Simulation summary

1. Zr2PS2 (R-3m): r²SCAN unit-cell volume (hexagonal axes, 15 atoms) 325.8 Å³
2. Zn (R-3m): PET-MAD-S 1.6 (machine-learned potential) (remark: doubtful: it relaxed to a cell whose proportions differ from the given one's by over 8%) volume of the unit cell (hexagonal axes) 43.26 Å³, number of atoms in the cell 3, volume per atom 14.42 Å³
3. ordered Be3Cd0.5Hg0.5S4 (F-43m): MACE-MPA-0 (machine-learned potential) unit cell volume 1094 Å³, number of atoms in the cell 64
4. VGaAsO (P4/nmm): r²SCAN volume of the unit cell (Z = 2) 142.4 Å³
5. TiMo4Ga2 (Pmmm): r²SCAN unit cell volume 1060 Å³, number of formula units Z 10
6. osbornite (TiN): RPBE unit cell volume (8 atoms) 78.39 Å³
7. fluorite MgF2 (Fm-3m): PET-MAD-S 1.6+D3(BJ) (machine-learned potential) conventional cell volume (12 atoms) 117.6 Å³, volume per atom 9.803 Å³
8. Mg3CdO4 (Imm2): PET-MAD-S 1.6+D3(BJ) (machine-learned potential) unit cell volume 191.7 Å³, number of formula units Z 2